DFT results

| formula | symmetry | functional | unit cell volume [Å³] | number of formula units Z |
|---|---|---|---|---|
| AlY2Sc3N6 | C2/m, no. 12 | PET-MAD-S 1.6 (machine-learned potential) | 287.2 | 2 |